Calculated properties

[r2SCAN+rVV10] Bi2Te2S(0001) [R-3m] on Si(110) [Fd-3m], lattice match 2: work of separation = 0.847 J/m², shortest distance across = 2.50 Å, interface dipole = -0.120 eV
[r2SCAN+rVV10] ZrRh3(100) [Pm-3m] on Cu(100) [Fm-3m], lattice match 2: work of separation = 3.51 J/m², shortest distance across = 2.39 Å, contact potential = 0.337 eV
[r2SCAN+rVV10] Ti-ended TiB2(0001) (aluminium diboride type) with a NiAl(110) overlayer: work of separation = 4.32 J/m², work of adhesion (at most twice the metal's surface energy) = 4.00 J/m², contact angle = 0 degrees, spacing = 2.22 Å
[r2SCAN+rVV10] Fm-3m K2O(110) on P-4m2 AlGaAs2(100) [zincblende (110)], fit 3: work of separation = 1.38 J/m², shortest distance across = 1.71 Å, interface dipole = -2.92 eV
[r2SCAN+rVV10] Pm-3m YMg(110) on F-43m InAs(110) (remark: this method failed a lab check: work of separation): work of separation = 1.86 J/m²
[r2SCAN+rVV10] P4/mbm Nb3B2(100) on P4/nmm ZrS(001): work of separation = 2.58 J/m², shortest distance across = 2.33 Å, contact potential = 0.19 eV
[r2SCAN+rVV10] Ru(0001) [P6_3/mmc] on TaSi2(0001) [P6_422]: work of separation = 5.78 J/m², shortest distance across = 2.48 Å, contact potential = 0.818 eV
[r2SCAN+rVV10] TaB(001) [Cmcm] on BaB2Se6(001) [Cmce] (remark: this method failed a lab check: work of separation): work of separation = 1.99 J/m²
[r2SCAN+rVV10] PdHg(101) [P4/mmm] on ZnSnF6(11-20) [R-3] (remark: this method failed a lab check: work of separation): work of separation = 0.360 J/m²
[r2SCAN+rVV10] Ca5P3O12F(11-20) [P6_3/m] on SnO2(110) [P4_2/mnm]: work of separation = 1.52 J/m², shortest distance across = 2.03 Å, interface dipole = -2.45 eV
[r2SCAN+rVV10] AlN(10-10) [P6_3mc] on CaO(100) [Fm-3m]: work of separation = 1.27 J/m², shortest distance across = 1.91 Å, interface dipole = 2.54 eV
[r2SCAN+rVV10] Fm-3m Co2MnGe(110) on Pm-3m YZn(110): work of separation = 2.90 J/m², shortest distance across = 2.42 Å, contact potential = 0.92 eV
[r2SCAN+rVV10] Pm-3m LaCd(100) on Fm-3m SrO(100) (remark: this method failed a lab check: work of separation): work of separation = 0.845 J/m²
[r2SCAN+rVV10] LaH2(110) [Fm-3m] on Ti6Ge5(011) [Ibam]: work of separation = 1.80 J/m², shortest distance across = 1.89 Å, contact potential = -2.20 eV
[r2SCAN+rVV10] Fm-3m Al(100) on Cmc21 Bi2GeO5(110) (remark: this method failed a lab check: work of separation): work of separation = 2.28 J/m²
[r2SCAN+rVV10] Ti-ended Ti5Si3(10−11) (Mn5Si3 type) with an In(101) overlayer: work of separation = 2.36 J/m², work of adhesion (at most twice the metal's surface energy) = 1.03 J/m², contact angle = 0 degrees, spacing = 1.72 Å
[r2SCAN+rVV10] NbGa3(101) [I4/mmm] on TiSe2(0001) [P-3m1]: work of separation = 1.02 J/m², shortest distance across = 2.40 Å, contact potential = -0.90 eV
[r2SCAN+rVV10] In2O3(0001) (corundum structure) with a Cu(111) overlayer (remark: this method failed a lab check: a work of adhesion's change between two substrates): work of separation = 1.34 J/m², work of adhesion (at most twice the metal's surface energy) = 1.34 J/m², contact angle = 106 degrees
[r2SCAN+rVV10] W2B(101) (CuAl2 type) with a Ba(110) overlayer: work of separation = 2.29 J/m², work of adhesion (at most twice the metal's surface energy) = 0.80 J/m², contact angle = 0 degrees, spacing = 2.36 Å
[r2SCAN+rVV10] Fe3Al2Si4(001) [Cmcm] on TaN(100) [Fm-3m]: work of separation = 3.20 J/m², shortest distance across = 1.92 Å, contact potential = 0.915 eV
[r2SCAN+rVV10] CoSi2(110) [Fm-3m] on Ru(10-11) [P6_3/mmc], lattice match 3: work of separation = 4.85 J/m², shortest distance across = 2.35 Å, contact potential = 0.0218 eV
[r2SCAN+rVV10] SrGa4O7(110) [C2/c] on BaO2(001) [I4/mmm]: work of separation = 1.09 J/m², shortest distance across = 1.89 Å, interface dipole = 1.02 eV
[r2SCAN+rVV10] Cr(100) [Im-3m] on K3P(0001) [P6_3/mmc] (remark: this method failed a lab check: work of separation): work of separation = 0.46 J/m²
[r2SCAN+rVV10] Fm-3m NaF(100) on I4/mmm CaO2(001), fit 2: work of separation = 0.325 J/m², shortest distance across = 2.41 Å, interface dipole = -0.302 eV